Computed values

Formula & Space group & Theory & Result \\
\hline
C₈H₁₈Cl₂Cu₂S₂ & P2₁/c, monoclinic & r2SCAN+rVV10 & unit cell volume 597.1 Å³; number of formula units Z 2; volume per atom 9.330 Å³ \\
Hf2Ta3Nb2C7 & I4mm & MACE-MPA-0 (machine-learned potential) & unit cell volume (Z = 2) 324.8 Å³ \\
Hg₂GeTe₄ & I4̄, tetragonal & r²SCAN & unit cell volume (Z = 2) 470.0 Å³ \\
Ba₄Ge₃S₉Cl₂ & P6₃, hexagonal & PBE0 & unit cell volume 1039 Å³; number of atoms in the cell 36 \\
RuCoCl₆ & C2, monoclinic & r2SCAN+U & unit cell volume 394.4 Å³; number of formula units Z 2 \\
InPbLi₂ & P4/mmm, tetragonal & PET-OMAD-S (machine-learned potential) & unit cell volume 80.81 Å³; number of formula units Z 1 \\
AlGa₅PN₅ & P3m1, trigonal & r²SCAN & unit cell volume 149.5 Å³; number of atoms in the cell 12; volume per atom 12.46 Å³ \\
rock salt strontium monosulfide & - & r²SCAN & unit cell volume (Z = 4) 221.1 Å³; volume per atom 27.64 Å³ \\